Computed values

With DFT (r2SCAN), we obtain for RbZnSO4Cl [P21/c, monoclinic] an average on-site force constant of Rb of 30 N/m, an average on-site force constant of Zn of 174 N/m, an average on-site force constant of S of 1236 N/m, an average on-site force constant of Cl of 71 N/m and an average on-site force constant of O of 367 N/m. Calculations on MnKRbCl4 [P21/m, monoclinic] with r2SCAN+U+rVV10 yield a Cl 3p electron count per atom (filled states) of 5.7 and an occupied Cl 3p band centre relative to the VBM of -1.93 eV. Calculations on FeLiSe4O10 [Pnc2, orthorhombic] (temperature: 300 K) with r2SCAN+U yield a κL along a of 1.5 W/m-K, a κph ∥ b of 2.3 W/m-K and a κL along c of 1.3 W/m-K. Calculations on PtIr3Mg2Si4 [P-4m2, tetragonal] with DFT (r2SCAN) yield a bulk modulus B0 of 178 GPa. Calculations on KPu(AsO4)2 [C2/m] with r2SCAN shifted to the HSE06 gap yield a calculated onset–gap separation (E_onset − E_gap) of 0.12 eV, a photon energy hν at the 10 per micron onset of direct absorption of 2.77 eV, a direct absorption coefficient at 589 nm of 0.00 per μm and a limiting efficiency of a 0.5-micrometre-thick solar cell based on the direct absorption spectrum of 13.4 %. With r2SCAN+rVV10, we obtain for AlTlLi2Te4 [I-4, tetragonal] a V/N of 32 Å3/atom. With DFT (r2SCAN), we obtain for Nd2Ta2O7Cl2 [C2/m] a stiffness coefficient c11 of 191 GPa, a stiffness coefficient c12 of 68.1 GPa, a stiffness coefficient c13 of 113 GPa, a stiffness coefficient c22 of 337 GPa, a stiffness coefficient c23 of 94.1 GPa and a stiffness coefficient c33 of 246 GPa. With DFT (r2SCAN), we obtain for Na3Y2MnS6 [C2/m] a Mn–S nearest-neighbor distance of 2.41 angstrom, an Y–S nearest-neighbor distance of 2.70 angstrom and a Na–S nearest-neighbor distance of 2.82 angstrom. Calculations on the (101) face of NiCaSiN [P4/nmm, tetragonal] (Ca-terminated, with Ni beneath) with DFT (r2SCAN) yield a surface energy σ of 1.5 J m-2. With r2SCAN+SOC, we obtain for free carriers (electrons) in TaS4 [C2/c, monoclinic] (remark: The undoped crystal's own electrons and holes change the coefficient by 10 μV/K or more up to 10¹⁸ per cm³ at 600 K and up to 10¹⁹ at 900 K, and the second set's often at heavier doping and lower temperature too. Those values hang on the gap, and on giving electrons and holes the same relaxation time. r2SCAN usually makes a gap too narrow. HSE06 gives these bands a gap of 1.29 eV) a highest power factor normalised by the relaxation time at 300 K of 9.9 ×10¹⁰ W/(m K² s), a highest power factor normalised by the relaxation time at 600 K of 29 ×10¹⁰ W/(m K² s) and a highest power factor normalised by the relaxation time at 900 K of 42 ×10¹⁰ W/(m K² s). Calculations on Zr2CuAs4 [P-4m2] (-0.75% biaxial strain in the (001) plane) with DFT-LDA yield a N(E) within ~0.2 eV of EF of 0.253 states/eV per atom, an elastic strain energy of 1.210 meV atom⁻¹ and a ⟨σ∥⟩ (tension positive) of -1.323 GPa. Calculations on a Bi_Si center (site 8 of 8) in Si4CGe3 [Pmm2, orthorhombic] (doped with 12.5% bismuth) with TM yield a N(E) within ~0.4 eV of EF of 0.223 states/eV per atom.